Crystal & Space group & Functional & E_hull [meV/atom] & Crystal binding energy relative to isolated atoms [eV/atom] & Density of states at the Fermi level [per eV per atom] & γ_bare [mJ/(mol K²)] & ρ_calc [g cm⁻³] \\
\hline
SrPd5In7 & Imm2 & DFT-r2SCAN & 64 & 3.55 & 0.44 & 13.5 & 8.99 \\
Sc3Ga5 & Cmcm & DFT-r2SCAN & 0.0 & 3.94 & 0.45 & 8.40 & 5.56 \\
Mg2Ni12P7 & P-6 & DFT-r2SCAN & 0.0 & 4.53 & 0.64 & 31.7 & 6.52 \\
Mg10Zn3In3 & P-62m & DFT-r2SCAN & 72 & 1.85 & 0.33 & 12.3 & 3.81 \\